Simulation summary

Q: What does r²SCAN with independent particles and HSE06's gap, at long wavelengths give for Sr3Ca2YAlSn5O18 [P21/m] (gap: HSE06, wavelength: 589, thickness: 500)?
A: The static refractive index in the independent-particle approximation is 1.92 and the long-wavelength birefringence in the independent-particle approximation is 0.059.